First-principles data

TlSmP2Se6 (space group #4) by r2SCAN and r2SCAN+rVV10 (remark: signs depend on the cell's orientation) → linear electro-optic coefficient r32 -0.16 pm/V, linear electro-optic coefficient r52 0.16 pm/V
Se2S (space group #5) by r2SCAN and r2SCAN+rVV10 (remark: signs depend on the cell's orientation) → linear electro-optic coefficient r61 13.3 pm/V, linear electro-optic coefficient r12 11.5 pm/V, linear electro-optic coefficient r22 -3.71 pm/V, linear electro-optic coefficient r43 2.85 pm/V, linear electro-optic coefficient r63 2.40 pm/V, linear electro-optic coefficient r32 1.30 pm/V
KLiSO4 (space group P31c) by r²SCAN (remark: signs depend on the cell's orientation) → linear electro-optic coefficient r33 -1.35 pm/V, linear electro-optic coefficient r51 0.58 pm/V, linear electro-optic coefficient r13 0.54 pm/V, linear electro-optic coefficient r11 -0.43 pm/V
sodium calcium iridium hydride (NaCaIrH6) (space group #216) by r²SCAN (remark: signs depend on the cell's orientation) → linear electro-optic coefficient r41 3.29 pm/V
Cu6SnWS8 (space group F-43m) by r²SCAN (remark: signs depend on the cell's orientation) → linear electro-optic coefficient r41 -1.08 pm/V
AgAlGeSe4 (space group #82) by r2SCAN and r2SCAN+rVV10 (remark: signs depend on the cell's orientation) → linear electro-optic coefficient r41 -4.72 pm/V, linear electro-optic coefficient r63 -3.91 pm/V, linear electro-optic coefficient r51 0.57 pm/V, linear electro-optic coefficient r13 0.27 pm/V
brushite (CaHPO4·2H2O) by r2SCAN and r2SCAN+rVV10 (remark: signs depend on the cell's orientation) → linear electro-optic coefficient r23 -0.29 pm/V, linear electro-optic coefficient r62 -0.29 pm/V, linear electro-optic coefficient r21 -0.25 pm/V, linear electro-optic coefficient r53 0.16 pm/V
CaSO4 (space group P6222) by r²SCAN (remark: signs depend on the cell's orientation) → linear electro-optic coefficient r41 0.14 pm/V
ordered Mg0.2Cd0.8S (space group #82) by r2SCAN and r2SCAN+rVV10 (remark: signs depend on the cell's orientation) → linear electro-optic coefficient r41 -2.08 pm/V, linear electro-optic coefficient r63 -2.04 pm/V, linear electro-optic coefficient r51 -1.54 pm/V, linear electro-optic coefficient r13 -1.52 pm/V
BaSeS2 (space group #113) by r2SCAN and r2SCAN+rVV10 (remark: signs depend on the cell's orientation) → linear electro-optic coefficient r63 0.94 pm/V, linear electro-optic coefficient r41 0.63 pm/V
calcium gallium oxide (Ca3Ga4O9) (space group #35) by r²SCAN (remark: signs depend on the cell's orientation) → linear electro-optic coefficient r33 -1.00 pm/V, linear electro-optic coefficient r51 0.60 pm/V, linear electro-optic coefficient r13 -0.41 pm/V, linear electro-optic coefficient r23 -0.05 pm/V, linear electro-optic coefficient r42 -0.02 pm/V
Ag2SiO3 (space group #19) by r²SCAN (remark: signs depend on the cell's orientation) → linear electro-optic coefficient r52 0.32 pm/V, linear electro-optic coefficient r41 0.12 pm/V, linear electro-optic coefficient r63 -0.01 pm/V